Computed values

With r2SCAN+rVV10, we obtain for Tl<sub>3</sub>Tb<sub>2</sub>HoSe<sub>6</sub> (space group C2/m) a formation energy of -1.61 eV per atom.
Calculations on InSbTe<sub>2</sub> (space group P4/mmm) with MACE-MPA-0 (machine-learned potential) yield an elastic constant C44 of 7.60 GPa, a Poisson's ratio (Hill average) of 0.321, a longitudinal speed of sound in a polycrystal of 2.896 km/s, a transverse speed of sound in a polycrystal of 1.486 km/s and an elastic Debye temperature of 156.2 K.
With r2SCAN with spin–orbit coupling, we obtain for K6O(SO4)2 (space group Fm-3m) a valence spin splitting of 0.00 meV, a valence spin splitting coefficient α of 0.00 eV Å, a conduction spin splitting of 0.00 meV and a conduction spin splitting coefficient α of 0.00 eV Å.
Calculations on Sr<sub>2</sub>Bi<sub>2</sub>Ti<sub>2</sub>OF<sub>2</sub> (space group I4/mmm) with DFT (r2SCAN) yield a rms displacement along one axis at 0 K (Sr) of 0.043 Å, a rms displacement along one axis at 0 K (Bi) of 0.033 Å, a rms displacement along one axis at 0 K (Ti) of 0.045 Å, a rms displacement along one axis at 0 K (O) of 0.056 Å and a rms displacement along one axis at 0 K (F) of 0.063 Å.
With DFT (r2SCAN), we obtain for AgZnSn (space group I4/mmm) a calculated band gap of 0.00 eV.
Calculations on NiSb<sub>2</sub>Se<sub>4</sub> (space group C2/m) with r2SCAN+rVV10 yield an elastic constant (C46) of 1.8 GPa.
With DFT (r2SCAN), we obtain for NiCu<sub>3</sub> (space group Cmmm) a formation energy of 0.06 eV per atom.
Calculations on Ta2AuMg (space group P4/mmm) (on the lattice of Ta2AuAl) with OFR2 yield a calculated band gap of 0.00 eV.